When VS2 (space group P-6m2) is calculated with r²SCAN+rVV10, the net magnetic moment is 0.00 μB per atom. We ran DFT-r2SCAN on YCoBN (space group #129) and found that its unscreened plasma energy of free electrons is 2.51 eV, its least unscreened plasma energy over polarisations is 2.34 eV, its lowest plasmon is 13.91 eV, its sunlight absorbed by an opaque piece is 53 %, its daylight through a 10 nm film is 37 % and its width of hyperbolic range is 0.00 eV. When Cl_{O} in CaC2O4 (space group #53) (4h site at (0, 0.47, 0.18)) is calculated with DD-RSH-CAM, the transition level above valence band (+1/0) is 4.84 eV, the transition level below conduction band (+1/0) is 3.65 eV, the transition level above valence band (0/-1) is 7.80 eV and the transition level below conduction band (0/-1) is 0.68 eV. When electrons in Cu2CdSiTe2S2 (space group Fmm2) is calculated with r²SCAN + SOC (remark: The undoped crystal's own electrons and holes change the coefficient by 10 μV/K or more up to 10¹⁹ per cm³ at 900 K, and the second set's often at heavier doping and lower temperature too. Those values hang on the gap, and on giving electrons and holes the same relaxation time. r2SCAN usually makes a gap too narrow. HSE06 gives these bands a gap of 1.14 eV), the Seebeck coefficient at 600 K (doping 1e+18 per cm³) is -459 μV/K, the Seebeck coefficient at 600 K (doping 1e+19 per cm³) is -274 μV/K and the Seebeck coefficient at 600 K (doping 1e+20 per cm³) is -117 μV/K.